Computed values

With r2SCAN+U, we obtain for Bi3Ni2MnO3(PO4)3 [P-1, no. 2] (remark: the magnetic order is undecided) a magnetic moment per atom of 0.00 μ_B/atom.